First-principles data

crystal & symmetry & system & theory & remark & theoretical band gap [eV] & expt. \\
\hline
monoclinic BiInSb2Se6 & Cm, #8 & - & HSE06+D3(BJ) & - & 1.0 & - \\
orthorhombic PdIr2S4 & Pnma, #62 & - & DFT (r2SCAN) & - & 0.5 & - \\
monoclinic Zr2Nb2Cr6CoNi & P2/m, #10 & on the lattice of Ta2Nb2Cr6CoNi & HSEsol & - & 0.0 & - \\
tetragonal Sc2ReSi2 & P4/mbm, #127 & - & DFT (r2SCAN) & - & 0.0 & - \\
SrPb5Se6 & C2/m & - & r²SCAN0 & - & 2.2 & - \\
trigonal TlAm2I6 & P-31m, #162 & - & hybrid DFT (HSE06) & - & 0.0 & - \\
rhombohedral CsGeI3 & R3m, #160 & on the r2SCAN+rVV10 structure & DD-RSH-CAM with spin-orbit coupling & - & 1.2 & band gap 1.6 eV \\
Ba2YbNbO6 & Fm-3m & - & hybrid DFT (HSE06) & - & 4.5 & - \\
Ni3Pt5 & Cmmm & - & hybrid DFT (HSE06) & - & 0.0 & - \\
HfZrMoSe6 & P312 & - & hybrid DFT (HSE06) & - & 0.0 & - \\
tetragonal Na4ZrMo4O16 & I4_1/a, #88 & - & hybrid DFT (HSE06) & - & 5.1 & - \\
orthorhombic CoPuO4 & Cmmm, #65 & - & r²SCAN+U & - & 0.8 & - \\
trigonal Eu2MgH6 & P-3m1, #164 & - & hybrid DFT (HSE06) & - & 1.7 & - \\
orthorhombic CaAg7Zn5 & Imm2, #44 & - & DFT (r2SCAN) & - & 0.0 & - \\
monoclinic K2ErPuTe4 & P2/m, #10 & - & r²SCAN+rVV10 & 4f levels left out & 0.8 & - \\
tetragonal ZrFeAl5 & P4/mmm, #123 & - & DFT (r2SCAN) & - & 0.0 & - \\
orthorhombic La2SnO5 & Pnma, #62 & - & hybrid DFT (HSE06) & - & 4.4 & - \\
orthorhombic CsTiON & Pbca, #61 & - & DFT (r2SCAN) & - & 2.3 & - \\
GeSn4S7Se3 & P3m1 & on the lattice of ZrSn4S7Se3 & hybrid DFT (HSE06) & - & 0.9 & - \\
tetragonal Y2ZnSi & P4/mmm, #123 & - & DFT-LDA & - & 0.0 & - \\
cubic Mn4Co5Cu3Al4 & P-43m, #215 & - & PBEsol+DMFT & - & 0.0 & - \\
monoclinic ordered Mg0.25Zn0.75S0.5Te0.25Se0.25 & Pm, #6 & - & GW (G0W0@r²SCAN) & - & 2.5 & - \\
SrPd3Ag9 & C2/m & - & DFT (r2SCAN) & - & 0.0 & - \\
Sr6La2Al5Ta3O24 & R-3m & - & hybrid DFT (HSE06) & - & 5.1 & - \\